Computed values

r2SCAN+U gives MgV2O4 (I41/a) a principal component of the electric field gradient at the magnesium site of -0.061 ×10²¹ V/m², a η of the EFG at Mg of 0.23, a magnitude of the Mg quadrupole coupling constant of 0.292 MHz, a highest nuclear quadrupole resonance frequency of magnesium of 0.087 MHz, a principal component of the electric field gradient at the vanadium site of -7.28 ×10²¹ V/m² and a η of the EFG at V of 0.10.
r2SCAN meta-GGA predicts that IrRhCa2Ge2 (Ibam) has an absorption cross section per particle volume (C_abs/V) for a small sphere immersed in water, 400 to 700 nm of 19 μm²/μm³ and an absorption cross section per particle volume (C_abs/V) for a small sphere immersed in water, 700 to 1350 nm of 6.3 μm²/μm³.
HSE06+BSE gives V2ScYO8 (I-4m2) an E_b (lowest direct exciton) of 0.812 eV and an index of refraction at 589 nm (excitons included) of 2.232.
r2SCAN+rVV10 predicts that Bi3Y8AsTe4 (R-3m) has a formation energy from the elements of -1.45 eV atom⁻¹.
r2SCAN+rVV10 gives CsBiSnBr6 (P312) a calculated lowest direct energy gap with spin–orbit effects of 1.90 eV.
HSE12 gives a (11-20)-oriented surface of HfZnN2 (P3m1) (8.1 Å slab) a calculated smallest direct gap of 3.365 eV.
r2SCAN+rVV10 gives Ga3P4 (P1) an atomic volume of 20.0 Å³/atom.
r2SCAN+U gives V4O13P2 (P1) a mean free path at which the normalized cumulative κ_ph reaches 0.5 at 300 K in r²SCAN+U BTE calculations of 31.3 nm, a relative weight of four-phonon processes in the scattering of heat-conducting phonons at 300 K (r2SCAN+U Boltzmann transport) of 5.5 % and a r2SCAN+U isotope effect P = κ_pure/κ_nat − 1 on the lattice thermal conductivity at 300 K of 0.08 %.
r2SCAN + spin-orbit coupling gives electron transport in RuVAs (F-43m) (remark: The undoped crystal's own electrons and holes change the coefficient by 10 μV/K or more up to 10¹⁹ per cm³ at 600 K and up to 10²⁰ at 900 K, and the second set's often at heavier doping and lower temperature too. Those values hang on the gap, and on giving electrons and holes the same relaxation time. r2SCAN usually makes a gap too narrow. HSE06 gives these bands a gap of 1.08 eV) a thermopower at 600 K for a doping level of 1e+18 cm⁻³ of -126 μV K⁻¹, a thermopower at 600 K for a doping level of 1e+19 cm⁻³ of -366 μV K⁻¹, a thermopower at 600 K for a doping level of 1e+20 cm⁻³ of -244 μV K⁻¹ and a thermopower at 600 K for a doping level of 1e+21 cm⁻³ of -143 μV K⁻¹.
r2SCAN meta-GGA gives Hf5Mg (P-62m) an ε′(633 nm) of -0.78 and an imaginary part of the dielectric function at 633 nm of 21.
r2SCAN meta-GGA gives GaCu3Ca2Ge4 (P-4m2) a plasma frequency ω_p of 4.74 eV, a root-mean-square Fermi velocity of 8.19 ×10⁵ m/s, a product of electrical resistivity ρ and carrier mean free path λ of 18.7 ×10⁻¹⁶ Ω m², a minimum plasma frequency of 2.00 eV, a Drude plasma energy (maximum over directions) of 5.63 eV and a ρλ along the most favorable axis of 13.5 ×10⁻¹⁶ Ω m².
HSE06 + spin-orbit coupling predicts that BiCuMo2O8 (P1) has an intrinsic Seebeck coefficient at 900 K of -514 μV K⁻¹.
r2SCAN+rVV10 predicts that NbScSb (I4/mmm) has a shear modulus of 51 GPa and an elastic modulus of 134 GPa.
WC gives LaSc2NSe2 (P-3m1) a formation energy from the elements of -1.73 eV atom⁻¹.
r2SCAN+rVV10 predicts that I4/mcm Hf2Si(101) on top of Pna21 MgGeN2(100) (remark: this method failed a lab check: work of separation) has a work per unit area to separate the interface into two free surfaces of 2.60 J m-2.
HSE06 hybrid DFT gives Li on Ca's site in titanite-type CaGe2O5 (C2/c) (remark: further charges may be stable) a transition level ε(0/−) measured from the VBM of 0.92 eV and a transition level ε(0/−) measured down from the CBM of 3.71 eV.
r2SCAN+rVV10 gives Rb2GeOSe2 (P-1) an electron band mass of 0.40 m₀.
PET-OMat-S (machine-learned potential) predicts that Ta2Mg3CaN6 (P1) has a minimum optical phonon frequency ω_min at the Γ point (imaginary modes negative) of 129.1 cm-1.
r2SCAN meta-GGA predicts that AuCd-type IrMo has a total e–ph coupling constant of 0.54, a share of the total EPC constant due to the three lowest-frequency phonon branches of 24 %, a superconducting T_c of 2.2 K, a superconducting critical temperature T_c (anisotropic calculation) of 2.9 K, a McMillan T_c of 2.4 K and an Allen–Dynes T_c of 2.4 K. In experiments on IrMo (Pmma), the superconducting temperature is 8.8 K (orthorhombic).
r2SCAN meta-GGA predicts that AuPt2PdSc4 (R-3m) has an Im ε_inter at ħω = 0.5 eV of 81, an Im ε_inter at ħω = 0.75 eV of 26, an Im ε_inter at ħω = 1 eV of 13, an Im ε_inter at ħω = 1.25 eV of 7.3, an Im ε_inter at ħω = 1.5 eV of 6.5 and an Im ε_inter at ħω = 2 eV of 5.5.
r2SCAN shifted to the HSE06 gap gives ThCdTeO6 (P-31c) a long-wavelength refractive index of 1.92, a high-frequency dielectric constant of 3.70, an optical constant n at 589 nm of 1.95, a long-wavelength birefringence of 0.031, an optical anisotropy Δn (589 nm) of 0.032 and an Abbe's number of 43.
an optimally tuned hybrid (PBE-based) predicts that AlCdAgTe3 (Cm) has a tuned fraction of short-range exact exchange of 33.4 % and a Wannier function spread (tuning orbital) of 3.16 Å².
r2SCAN+rVV10 predicts that InTe (C2/m) has a second-order elastic constant C11 of 93.9 GPa, a second-order elastic constant C12 of 24.1 GPa, a second-order elastic constant C13 of 25.9 GPa, a second-order elastic constant C22 of 65.0 GPa, a second-order elastic constant C23 of 14.2 GPa and a second-order elastic constant C33 of 17.2 GPa.
HSE06 hybrid DFT gives SbRh3 (Pm-3m) (under biaxial strain of -1.2% in the (001) plane) (remark: without LO-TO splitting) a highest phonon wavenumber at q = 0 (without LO–TO splitting) of 255 cm-1.
r2SCAN meta-GGA predicts that ScPt2 (I41/amd) (remark: metallic, and in good metals electrons carry most of the heat) has a B/G ratio of 2.27, a speed of longitudinal sound waves of 4.50 km s⁻¹, a sound velocity v_T (shear mode) of 2.37 km s⁻¹, an average sound velocity of 2.65 km s⁻¹, a Debye temperature (Θ_D) of 311 K and a minimum lattice thermal conductivity of 0.80 W/m·K.
r2SCAN meta-GGA predicts that Zn2RhNi6 (C2/m) has a n(Ni 3d) per atom summed over filled states of 8.9, a nickel 3d band centre (filled states only, Fermi level at zero) of -2.02 eV, a n(Rh 4d) per atom summed over filled states of 8.6, a rhodium 4d band centre (filled states only, Fermi level at zero) of -2.81 eV, a n(Zn 3d) per atom summed over filled states of 10 and a zinc 3d band centre (filled states only, Fermi level at zero) of -7.36 eV.
r2SCAN+rVV10 predicts that C18H18N2S2 (Cc) has a hole effective mass along c of 6.7 m₀ and a b-axis hole effective mass of 12 m₀.
r2SCAN meta-GGA gives Ga2Cu3La2 (C2/m) a n(La 5d) per atom summed over filled states of 2.1, a lanthanum 5d band centre (filled states only, Fermi level at zero) of -2.00 eV, a n(La 4f) per atom summed over filled states of 0.2, a lanthanum 4f band centre (filled states only, Fermi level at zero) of -1.49 eV, a n(Cu 3d) per atom summed over filled states of 9.7 and a copper 3d band centre (filled states only, Fermi level at zero) of -3.16 eV.
r2SCAN+rVV10 predicts that La0.9Zr0.1O1.55 glass (remark: a learned potential made the glass) has a k_min(300 K) in the Cahill-Pohl model of 0.67 W/m·K, a high-temperature limit of the Cahill-Pohl minimum thermal conductivity of 0.72 W/m·K, a longitudinal speed of sound of 4.28 km s⁻¹ and a transverse sound velocity v_t of 2.14 km s⁻¹.
r2SCAN meta-GGA gives Mn4SbSe8 (R-3m) a magnetic moment on the antimony atom of 0.14 Bohr magnetons.
HSE06 hybrid DFT predicts that AgSrSbTe3 (P21/m) has a calculated band-gap energy of 1.11 eV.
r2SCAN meta-GGA predicts that GaCaBaF7 (P2/c) has a B/G ratio of 2.33, a speed of longitudinal sound waves of 4.79 km s⁻¹, a sound velocity v_T (shear mode) of 2.50 km s⁻¹, an average sound velocity of 2.80 km s⁻¹, a Debye temperature (Θ_D) of 347 K and a minimum lattice thermal conductivity of 0.94 W/m·K.